Simulation summary

carbon dioxide in P42/mnm, #136, temperature: 300, bands: hse06, carriers: electrons, doping: 19
functional: phonons at Γ and the response to a field (r2SCAN)
static dielectric constant used in AMSET: 2.1
ħω_po: 52 meV

Ag2GaBSe4 in I-4, #82
functional: phonons at Γ and the response to a field (r2SCAN)
static dielectric constant used in AMSET: 10.7
ħω_po: 22 meV